| Formula | Case | Theory | Remark | ΔSBH for electrons (doped − undoped) [eV] |
|---|---|---|---|---|
| As-doped IrSi(001)/Si(111) interface (As on Si site) | 0.65×10¹⁴ cm⁻² | r²SCAN | an idealized interface; this method failed its lab check | -0.25 |
| substitutional P on the Si site at the C49-TiSi2(021)/Si(110) interface | 0.6×10¹⁴ cm⁻² | r²SCAN | an idealized interface; this method failed its lab check | 0.01 |
| As impurity on the Si site at the interface between C54-phase TiSi2(311) and Si(111) | 1.3×10¹⁴ cm⁻² | r²SCAN | an idealized interface; this method failed its lab check | 0.00 |
| As in place of Ge or Si at the interface of C49-TiSi2(010) on Si0.5Ge0.5(001) | 1.62×10¹⁴ per cm² | HSE | an idealized interface; the same calculation in r2SCAN failed its lab check | 0.12 |